DFT results

TiSnO3 (space group I4/m) / r2SCAN / volume of the unit cell 575.5 Å³ / number of atoms in the cell 40 / volume per atom 14.39 Å³
zincblende tantalum carbide / PBE+rVV10L / volume of the unit cell (Z = 4) 112.3 Å³
In3Zn2Y3 (space group P-62m) / SevenNet-l3i5 (machine-learned potential) / volume of the unit cell (Z = 1) 194.7 Å³ / volume per atom 24.34 Å³
Ni2CuBiO6 (space group Pnnm) / r2SCAN+U+rVV10 / volume of the unit cell 436.4 Å³ / number of formula units Z 4